Simulation summary

SrGaSi [P-6m2] by r2SCAN meta-GGA => superconducting temperature at other mu star (0.10) 9.8 K, superconducting temperature at other mu star (0.16) 8.0 K
cubic Zr₆AuIn [Pm-3, No. 200] by r2SCAN meta-GGA => superconducting temperature at other mu star (0.10) 1.2 K, superconducting temperature at other mu star (0.16) 0.24 K
cubic Na₃AuIn₂ [Fd-3m, No. 227] by r2SCAN meta-GGA => superconducting temperature at other mu star (0.10) 1.1 K, superconducting temperature at other mu star (0.16) 0.31 K
tetragonal Ta₂Ge [I4/mcm, No. 140] by r2SCAN meta-GGA => superconducting temperature at other mu star (0.10) 4.5 K, superconducting temperature at other mu star (0.16) 2.3 K
orthorhombic Sr₄Rh [Cmce, No. 64] by r2SCAN meta-GGA => superconducting temperature at other mu star (0.10) 0.00 K, superconducting temperature at other mu star (0.16) 0.00 K
B11 ZrAg [P4/nmm, No. 129] by r2SCAN meta-GGA => superconducting temperature at other mu star (0.10) 0.00 K, superconducting temperature at other mu star (0.16) 0.00 K
orthorhombic Zr₃ZnO [Cmcm, No. 63] by r2SCAN meta-GGA => superconducting temperature at other mu star (0.10) 2.3 K, superconducting temperature at other mu star (0.16) 0.69 K